compound; space group; method; result
ErCo2Ge2; I4/mmm; r²SCAN; "volume-normalised absorption cross-section of a small spherical particle in water over 400–700 nm 17 μm²/μm³; volume-normalised absorption cross-section of a small spherical particle in water over 700–1350 nm 8.3 μm²/μm³"
P63/mmc V2AlC(0001) on Fm-3m PbSe(111); -; r2SCAN+rVV10; shortest distance across the interface 2.42 angstrom